With r²SCAN+rVV10, we obtain for Cs2Rb2CdP2 [R-3m] an elastic constant C11 of 25.6 GPa, an elastic constant C12 of 10.7 GPa, an elastic constant C13 of 9.1 GPa, an elastic constant C33 of 35.8 GPa, an elastic constant C44 of 4.0 GPa and an elastic constant C14 of -1.3 GPa.
With r²SCAN, we obtain for Ti2N [R-3m] an elastic constant C11 of 372 GPa, an elastic constant C12 of 92.7 GPa, an elastic constant C13 of 90.6 GPa, an elastic constant C33 of 317 GPa, an elastic constant C44 of 38.8 GPa and an elastic constant C14 of -8.5 GPa.
Calculations on Cs2NaVF6 [C2/m] with r²SCAN+U yield an elastic constant C11 of 64.2 GPa, an elastic constant C12 of 26.3 GPa, an elastic constant C13 of 24.6 GPa, an elastic constant C22 of 64.8 GPa, an elastic constant C23 of 24.5 GPa and an elastic constant C33 of 69.2 GPa.
With r²SCAN+U, we obtain for Ba2FeO4 [P21/c] an elastic constant C46 of -4.4 GPa.
Calculations on La4PdAu3 [Pmm2] with r²SCAN yield an elastic constant C44 of 22.5 GPa, an elastic constant C55 of 7.0 GPa and an elastic constant C66 of 21.9 GPa.
With r²SCAN, we obtain for RuIrGe2 [Pmc21] an elastic constant C11 of 272 GPa, an elastic constant C12 of 119 GPa, an elastic constant C13 of 146 GPa, an elastic constant C22 of 345 GPa, an elastic constant C23 of 193 GPa and an elastic constant C33 of 365 GPa.
Calculations on Mn3Pt4Ga [I4/mmm] with r²SCAN yield an elastic constant C11 of 263 GPa, an elastic constant C12 of 141 GPa, an elastic constant C13 of 148 GPa, an elastic constant C33 of 265 GPa, an elastic constant C44 of 95.0 GPa and an elastic constant C66 of 112 GPa.
With r²SCAN, we obtain for CuGaF6 [R-3] an elastic constant C11 of 101 GPa, an elastic constant C12 of -6.9 GPa, an elastic constant C13 of 46.3 GPa, an elastic constant C33 of 148 GPa, an elastic constant C44 of 74.9 GPa and an elastic constant C14 of -31.5 GPa.
Calculations on Ni5Sb2 [C2/m] with r²SCAN yield an elastic constant C11 of 246 GPa, an elastic constant C12 of 130 GPa, an elastic constant C13 of 122 GPa, an elastic constant C22 of 200 GPa, an elastic constant C23 of 145 GPa and an elastic constant C33 of 266 GPa.
With r²SCAN, we obtain for CaPdAg4 [F-43m] an elastic constant C11 of 116 GPa, an elastic constant C12 of 70.1 GPa and an elastic constant C44 of 35.4 GPa.
Calculations on VRuRhPt [Pmmm] with r²SCAN yield an elastic constant C44 of 213 GPa, an elastic constant C55 of 224 GPa and an elastic constant C66 of 240 GPa.
With r²SCAN, we obtain for Na2Pd3O4 [Immm] an elastic constant C44 of 8.7 GPa, an elastic constant C55 of 30.2 GPa and an elastic constant C66 of 59.3 GPa.